Li$_2$Ni$_3$AsO$_8$ (R$\bar{3}$, No. 148), temperature: 600 K by r2SCAN+U => lattice thermal conductivity within one 100 nm grain (a) 6.1 W/(m K), lattice thermal conductivity within one 100 nm grain (b) 6.1 W/(m K), lattice thermal conductivity within one 100 nm grain (c) 8.0 W/(m K)
Cu2BeSiSe4 (I-42m), at 600 K by r²SCAN => lattice thermal conductivity within one 100 nm grain (a) 2.5 W/(m K), lattice thermal conductivity within one 100 nm grain (b) 2.5 W/(m K), lattice thermal conductivity within one 100 nm grain (c) 1.8 W/(m K)
Ba3MnSn2O9 (P-3m1), at 300 K by r2SCAN+U => lattice thermal conductivity within one 100 nm grain (a) 4.5 W/(m K), lattice thermal conductivity within one 100 nm grain (b) 4.5 W/(m K), lattice thermal conductivity within one 100 nm grain (c) 4.3 W/(m K)
Sr$_2$AlVO$_5$ (Ima2, No. 46), temperature: 600 K by r2SCAN+U => lattice thermal conductivity within one 100 nm grain (a) 1.6 W/(m K), lattice thermal conductivity within one 100 nm grain (b) 2.2 W/(m K), lattice thermal conductivity within one 100 nm grain (c) 2.7 W/(m K)